Simulation summary

rhombohedral antimony telluride (0001) on a rhombohedral aluminum carbide (0001) substrate was studied in r2SCAN+rVV10, where its ideal work of separation equals 0.37 J/m^2, its shortest film–substrate distance equals 3.15 Å and its dipole potential step across the interface equals 0.47 eV.
antiperovskite Ti3AlN(100) on a cubic strontium oxide (100) substrate was studied in r2SCAN+rVV10 (remark: this method failed a lab check: work of separation), where its ideal work of separation equals 1.09 J/m^2.